claudetite (arsenic trioxide), V_O× defect, site 4e at 0.14 0.22 0.57, O-rich | r²SCAN+rVV10 | unrelaxed defect formation energy: 3.82 eV | variation of the total magnetic moment: 0.0 μB
Pd₂ThY [Amm2] | r2SCAN | ε′(633 nm): -0.18 | ε2 at 633 nm: 16
Co₂LiPd₇V₂ [P4/mmm] | PBEsol | K0: 181 GPa
BaCa2LaAu [P4/mmm] | r2SCAN | DOS at EF with SOC: 1.07 per eV per atom
Hf₂Pd₉Sb [P4/mmm] | r2SCAN | mean Hf Bader volume: 12.4 Å3 | mean Pd Bader volume: 16.5 Å3 | mean Sb Bader volume: 17.9 Å3
ordered Mg₂RhGa₀.₅Al₀.₅ [P-6m2] | r2SCAN | G-modulus: 36.9 GPa | E: 97.1 GPa | ν: 0.32 | mass per unit volume: 4.74 g cm⁻³ | bulk modulus under hydrostatic loading: 84.2 GPa | universal elastic anisotropy (AU): 0.21
Pb4SnS5 [C2/m], (010) surface, 6.2 Å film | PBEsol | surface formation energy: 0.58 J m-2
Ag₅Sc [C2/m], spin-orbit: if heavy | r²SCAN with the coupling to phonons | Sommerfeld coefficient γ (r2SCAN, SOC-corrected where applicable): 10.42 mJ/(mol K²)
CsF₆KRu [Cm] | r2SCAN | mh* along b: 8.6 m_e
Ca₃Ni₂Sn₃ [C2/m] | r2SCAN | ε′(633 nm): -3.5 | ε2 at 633 nm: 12
La2Ni4In5 [Fmmm] | r2SCAN | occupation n_5s per In atom: 1.1 | band center ε_5s − EF of occupied In states: -5.86 eV | occupation n_5p per In atom: 2.2 | band center ε_5p − EF of occupied In states: -2.88 eV
Al₃CuLa₂Pt₄ [P-4m2] | r2SCAN | optical absorption per unit volume of a small spherical particle in water between 400 and 700 nm: 21 μm²/μm³ | optical absorption per unit volume of a small spherical particle in water between 700 and 1350 nm: 5.7 μm²/μm³